Simulation summary

1. tetragonal MnPd₉Al₂ (P4/mmm): r2SCAN meta-GGA unit-cell volume 175.3 Å³, number of formula units Z 1
2. monoclinic Zr₂CuAuIn₂ (Pm): r2SCAN meta-GGA unit-cell volume 510.5 Å³, number of atoms in the cell 24, volume per atom 21.27 Å³
3. β-AgIO₃: r2SCAN+D4 unit-cell volume 591.6 Å³, number of atoms in the cell 40
4. tetragonal Ga₄BSb₅ (I-4m2): DFT (PBEsol) unit-cell volume (Z = 2) 523.0 Å³
5. tetragonal Ta₃Al₅ (P4/mmm): DFT (PBE) unit-cell volume (Z = 1) 131.8 Å³
6. monoclinic Pb₂STe (C2/m): HSE06 hybrid DFT unit-cell volume 242.6 Å³, number of formula units Z 2, volume per atom 30.32 Å³
7. orthorhombic AsVO₄ (Cmcm): CHGNet 0.3.0 (machine-learned potential) unit-cell volume (Z = 4) 296.3 Å³
8. orthorhombic Cd₂SnS₃ (Immm): r2SCAN meta-GGA unit-cell volume (12 atoms) 260.4 Å³
9. orthorhombic FrZnI₃ (Cmc2₁): DFT (PBEsol) (remark: doubtful: it relaxed to a cell whose proportions differ from the given one's by over 8%) unit-cell volume (Z = 4) 850.8 Å³
10. rhombohedral YCd₂SbO₆ (R3): HSE06 hybrid DFT unit-cell volume (hexagonal axes) 393.4 Å³, number of atoms in the cell 30
11. tetragonal Ge₅Sn (I-4m2): DFT (PBE) unit-cell volume (12 atoms) 313.1 Å³
12. Sr2FeO3Cl (P4/nmm): MACE-MPA-0 (machine-learned potential) (remark: not the ground state) unit-cell volume 231.5 Å³, number of formula units Z 2
13. Hg4Ga2Te6IBr (Pm): r2SCAN+rVV10 unit-cell volume (14 atoms) 481.5 Å³
14. Co3IrSi8 (Cmmm): SevenNet-l3i5 (machine-learned potential) unit-cell volume (24 atoms) 322.0 Å³, volume per atom 13.42 Å³
15. rhombohedral GaAlO₃ (R32): DFT (PBEsol) unit-cell volume (hexagonal axes, Z = 6) 274.0 Å³
16. orthorhombic W₂MoO₉ (Cmmm): PET-OMAD-S (machine-learned potential) unit-cell volume 360.2 Å³, number of formula units Z 2